Simulation summary

1. Fe₂₃B₆ (Cmmm), (010) surface: RPBE adsorption energy of whole N2 in RPBE -0.44 eV